Formula & Symmetry & Case & Theory & Result \\
\hline
La$_{3}$Ga$_{2}$Sn$_{2}$ intermetallic & Immm, no. 71 & 119Sn Mössbauer spectrum & r²SCAN & isomer shift against CaSnO3 or SnO2 (Sn) 1.85 mm/s; quadrupole splitting (Sn) 0.92 mm/s; field gradient Vzz (Sn) -10.8 ×10²¹ V/m²; field gradient's asymmetry (Sn) 0.40 \\
Ta$_{4}$SnGeC$_{2}$ & P-6m2, no. 187 & 119Sn Mössbauer spectrum & r²SCAN & isomer shift against CaSnO3 or SnO2 (Sn) 1.89 mm/s; quadrupole splitting (Sn) 1.80 mm/s; field gradient Vzz (Sn) -21.8 ×10²¹ V/m²; field gradient's asymmetry (Sn) 0.00 \\
TiSnO4 & I41md & 119Sn Mössbauer spectrum & r²SCAN & isomer shift against CaSnO3 or SnO2 (Sn) 0.04 mm/s; quadrupole splitting (Sn) -0.49 mm/s; field gradient Vzz (Sn) 5.92 ×10²¹ V/m²; field gradient's asymmetry (Sn) 0.18 \\
LiTmNiSn intermetallic & F-43m, no. 216 & 119Sn Mössbauer spectrum & r²SCAN & isomer shift against CaSnO3 or SnO2 (Sn) 1.45 mm/s; quadrupole splitting (Sn) 0.00 mm/s \\
Ga$_{5}$AlSn intermetallic & P4/mmm, no. 123 & 119Sn Mössbauer spectrum & r²SCAN & isomer shift against CaSnO3 or SnO2 (Sn) 2.53 mm/s; quadrupole splitting (Sn) 0.16 mm/s; field gradient Vzz (Sn) -1.98 ×10²¹ V/m²; field gradient's asymmetry (Sn) 0.00 \\
Y$_{3}$IrPdAl$_{2}$Sn$_{2}$ & Amm2, no. 38 & 119Sn Mössbauer spectrum & r²SCAN & isomer shift against CaSnO3 or SnO2 (Sn) 1.80 mm/s; quadrupole splitting (Sn) 1.18 mm/s; field gradient Vzz (Sn) -13.9 ×10²¹ V/m²; field gradient's asymmetry (Sn) 0.37 \\
Na2MnSnCl6 & R3 & 119Sn Mössbauer spectrum & r2SCAN+rVV10 & isomer shift against CaSnO3 or SnO2 (Sn) 4.36 mm/s; quadrupole splitting (Sn) -0.08 mm/s; field gradient Vzz (Sn) 0.92 ×10²¹ V/m²; field gradient's asymmetry (Sn) 0.09 \\
ZrZn$_{2}$Sn intermetallic & P4/mmm, no. 123 & 119Sn Mössbauer spectrum & r²SCAN & isomer shift against CaSnO3 or SnO2 (Sn) 1.78 mm/s; quadrupole splitting (Sn) -1.59 mm/s; field gradient Vzz (Sn) 19.1 ×10²¹ V/m²; field gradient's asymmetry (Sn) 0.00 \\
manganese tin sulfide (Mn$_{2}$SnS$_{4}$) & Cmmm, no. 65 & 119Sn Mössbauer spectrum & r²SCAN & isomer shift against CaSnO3 or SnO2 (Sn) 1.11 mm/s; quadrupole splitting (Sn) -0.09 mm/s; field gradient Vzz (Sn) 1.03 ×10²¹ V/m²; field gradient's asymmetry (Sn) 0.50 \\
MgPdSn intermetallic & F-43m, no. 216 & 119Sn Mössbauer spectrum & r²SCAN & isomer shift against CaSnO3 or SnO2 (Sn) 1.85 mm/s; quadrupole splitting (Sn) 0.00 mm/s \\
lead tin fluoride (Pb$_{2}$SnF$_{8}$) & C2/m, no. 12 & 119Sn Mössbauer spectrum & r²SCAN & isomer shift against CaSnO3 or SnO2 (Sn) -0.26 mm/s; quadrupole splitting (Sn) 0.62 mm/s; field gradient Vzz (Sn) -7.50 ×10²¹ V/m²; field gradient's asymmetry (Sn) 0.00 \\
scandium hafnium tin nitride (Sc$_{2}$Hf$_{2}$Sn$_{2}$N) & I4/mmm, no. 139 & 119Sn Mössbauer spectrum & r²SCAN & isomer shift against CaSnO3 or SnO2 (Sn) 1.74 mm/s; quadrupole splitting (Sn) 0.35 mm/s; field gradient Vzz (Sn) -4.28 ×10²¹ V/m²; field gradient's asymmetry (Sn) 0.00 \\
Mg3PtAl3Sn2 & P-62m & 119Sn Mössbauer spectrum & r²SCAN & isomer shift against CaSnO3 or SnO2 (Sn) 1.88 mm/s; quadrupole splitting (Sn) -0.17 mm/s; field gradient Vzz (Sn) 2.06 ×10²¹ V/m²; field gradient's asymmetry (Sn) 0.00 \\
Ag$_{5}$Zn$_{2}$Sn intermetallic & I4/mmm, no. 139 & 119Sn Mössbauer spectrum & r²SCAN & isomer shift against CaSnO3 or SnO2 (Sn) 1.94 mm/s; quadrupole splitting (Sn) 0.18 mm/s; field gradient Vzz (Sn) -2.17 ×10²¹ V/m²; field gradient's asymmetry (Sn) 0.00 \\
Hf4SnC2Te & P-6m2 & 119Sn Mössbauer spectrum & r²SCAN & isomer shift against CaSnO3 or SnO2 (Sn) 2.03 mm/s; quadrupole splitting (Sn) 2.42 mm/s; field gradient Vzz (Sn) -29.2 ×10²¹ V/m²; field gradient's asymmetry (Sn) 0.00 \\
Pd6InSn & P4/mmm & 119Sn Mössbauer spectrum & r²SCAN & isomer shift against CaSnO3 or SnO2 (Sn) 1.67 mm/s; quadrupole splitting (Sn) 0.04 mm/s; field gradient Vzz (Sn) -0.51 ×10²¹ V/m²; field gradient's asymmetry (Sn) 0.00 \\
Ba$_{2}$NiSn$_{6}$ intermetallic & P-3m1, no. 164 & 119Sn Mössbauer spectrum & r²SCAN & isomer shift against CaSnO3 or SnO2 (Sn) 2.35 mm/s; quadrupole splitting (Sn) 0.74 mm/s; field gradient Vzz (Sn) -8.86 ×10²¹ V/m²; field gradient's asymmetry (Sn) 0.22 \\
copper tin tungsten sulfide (Cu$_{6}$SnWS$_{8}$) & P-4m2, no. 115 & 119Sn Mössbauer spectrum & r²SCAN & isomer shift against CaSnO3 or SnO2 (Sn) 1.61 mm/s; quadrupole splitting (Sn) 0.02 mm/s; field gradient Vzz (Sn) -0.22 ×10²¹ V/m²; field gradient's asymmetry (Sn) 0.00 \\
RbKSnSeS$_{2}$ & P-1, no. 2 & 119Sn Mössbauer spectrum & r2SCAN+rVV10 & isomer shift against CaSnO3 or SnO2 (Sn) 1.35 mm/s; quadrupole splitting (Sn) 1.24 mm/s; field gradient Vzz (Sn) 13.0 ×10²¹ V/m²; field gradient's asymmetry (Sn) 1 \\
La$_{6}$SnGe$_{2}$Te$_{3}$ & C2/m, no. 12 & 119Sn Mössbauer spectrum & r2SCAN+rVV10 & isomer shift against CaSnO3 or SnO2 (Sn) 2.02 mm/s; quadrupole splitting (Sn) 0.27 mm/s; field gradient Vzz (Sn) -2.93 ×10²¹ V/m²; field gradient's asymmetry (Sn) 0.91 \\